Computed values

| crystal | space group | functional | result |
|---|---|---|---|
| LiNiRhO4 | Imma | r2SCAN+U | magnetic moment on the nickel atom 1.24 Bohr magnetons; magnetic moment on the rhodium atom -0.63 Bohr magnetons |
| Zr3CoCu2 intermetallic | Cmmm | r²SCAN | magnetic moment on the cobalt atom -1.58 Bohr magnetons; magnetic moment on the copper atom 0.09 Bohr magnetons |
| Mg30AlVO32 (magnesium aluminum vanadium oxide) | P4/mmm | r2SCAN+U | magnetic moment on the vanadium atom 2.23 Bohr magnetons |
| Fe2Pd3 intermetallic | I4/mmm | r²SCAN | magnetic moment on the iron atom 3.29 Bohr magnetons |